Simulation summary

| crystal | space group | case | functional | remark | result |
|---|---|---|---|---|---|
| (SiO2)0.577(MgO)0.392(Al2O3)0.031 glass | - | - | r2SCAN+rVV10 | a learned potential made the glass; this method failed its lab check; its conductivities tend to be low | Allen-Feldman thermal conductivity at 300 K 1.06 W/(m·K); thermal diffusivity at 300 K 0.490 mm²/s |
| O6Pb3Ti | Cmc2_1, orthorhombic | hole-type charge carriers | r2SCAN+SOC | The undoped crystal's own electrons and holes change the coefficient by 10 μV/K or more up to 10¹⁸ per cm³ at 900 K, and the second set's often at heavier doping and lower temperature too. Those values hang on the gap, and on giving electrons and holes the same relaxation time. r2SCAN usually makes a gap too narrow. HSE06 gives these bands a gap of 1.93 eV | (S²σ/τ)_max at T = 300 K 12 ×10¹⁰ W/(m K² s); (S²σ/τ)_max at T = 600 K 16 ×10¹⁰ W/(m K² s); (S²σ/τ)_max at T = 900 K 17 ×10¹⁰ W/(m K² s) |
| NiRb2S4Ti | P-1, triclinic | - | r2SCAN+rVV10 | - | N_v at 300 K 9.4e+20 cm⁻³; splitting between the top valence band and the next same-spin band 0.00 eV; energy separation between the spin-up and spin-down valence-band maxima 0.01 eV |
| Se2SnZn | R3m, rhombohedral | at a pressure of 2 GPa | PET-OMat-S+D3(BJ) (machine-learned potential) | - | lowest zone-center optical phonon frequency (negative if imaginary) 37.78 1/cm |
| Ni3O8Zn2 | C2/m, monoclinic | - | AMSET without the carriers' screening of phonons (r2SCAN's bands fitted to HSE06's, with spin-orbit coupling) | - | μ_h (AMSET, 600 K) 2 cm²/Vs; maximum p-type power factor at 600 K from AMSET 7.5 μW/(cm K²); p-type Seebeck coefficient S (10¹⁹ cm⁻³, 600 K, AMSET) 592 μV/K; figure of merit zT at 600 K and optimal hole doping, using an assumed value of κ_l 0.40; second-best-axis μ_p at 600 K computed with AMSET 1 cm²/Vs; Fröhlich scattering rate for holes in the pristine material at 600 K 219.3 per ps |
| Ag2As2CaLi2 | R-3m, rhombohedral | [0001] axis strained uniaxially by -0.75% | r²SCAN | - | mean transverse strain ε_trans 0.072 % |
| Mn2O8SnSr2 | C2/m, monoclinic | - | HSE06 | - | calculated band gap 3.33 eV |
| C18H20Cu2I2N2O4S2 (01-2) | P-1, triclinic | H termination above H, O, C, H, H, HI, CH, H, C2OH and CNS | r2SCAN+rVV10 | - | cleavage energy 15.6 meV Å⁻²; E_SS − E_V (filled surface states) 0.11 eV; mean of the two principal surface stresses (tension positive) 0.0 N/m |
| Cr2FeO8Rb | Pnma, orthorhombic | - | r2SCAN+U | - | K/G 1.48; longitudinal wave speed c_L 4.30 km/s; shear wave velocity 2.56 km/s; average acoustic velocity 2.84 km/s; Debye temperature θ_D 345 K; amorphous limit of the lattice thermal conductivity 0.88 W/(m·K) |
| PScTi | Pnma, orthorhombic | - | r2SCAN+rVV10 | - | ΔE_f -1.24 eV per atom |
| Ca4O9Ta2 | P2_1/c, monoclinic | substitutional vanadium impurity at the Ta site, 4e Wyckoff site, (x, y, z) = (0.17, 0.51, 0.34) | r2SCAN with HSE06 band edges | further charges may be stable | unpaired electron number in the q = 0 state 0.00; unpaired electron number in the q = -1 state 1; unpaired electron number in the q = -2 state 2; unpaired electron number in the q = -3 state 3 |
| KCu3Se2 | C2/m | neutral Se vacancy (6-fold site), 36-atom cell, from the pure elements | PBEsol | - | defect formation enthalpy ΔH_f 2.18 eV |
| GaGeSi2 | Cm, monoclinic | - | PBEsol | - | bulk modulus 53 GPa |
| MnTi2S6 | P-3m1 | - | r2SCAN+rVV10 | - | spontaneous magnetization 0.21 T |
| Na2SSe2Zr | C2/m, monoclinic | - | r²SCAN | - | principal EFG component V_zz at the S site -1.27 ×10²¹ V/m²; EFG asymmetry parameter η at the S site 0.56; magnitude of the S quadrupole coupling constant 2.12 MHz; highest S NQR frequency 1.12 MHz |
| amorphous Si86B14 oxide | - | - | r2SCAN+rVV10 | a learned potential made the glass | amorphous limit of thermal conductivity (Cahill–Pohl) at 300 K 1.0 W/(m·K); Cahill–Pohl κ_min in the high-temperature limit 1.1 W/(m·K); longitudinal speed of sound 5.55 km/s; transverse sound velocity 3.34 km/s |